Simulation summary

Task: estimate the r2SCAN+rVV10 result for LaBi2Cu2O4S2 in I4/mmm (remark: metallic, and in good metals electrons carry most of the heat).
Answer: bulk/shear modulus ratio 2.17, speed of sound (longitudinal) 4.11 km/s, transverse acoustic velocity 2.19 km/s, mean sound velocity vm 2.45 km/s, TD 286 K and minimum lattice thermal conductivity 0.73 W m⁻¹ K⁻¹

Task: estimate the r2SCAN+rVV10 result for SeTa2Te2 in C2/m (remark: metallic, and in good metals electrons carry most of the heat).
Answer: bulk/shear modulus ratio 1.53, speed of sound (longitudinal) 3.07 km/s, transverse acoustic velocity 1.82 km/s, mean sound velocity vm 2.01 km/s, TD 205 K and minimum lattice thermal conductivity 0.44 W m⁻¹ K⁻¹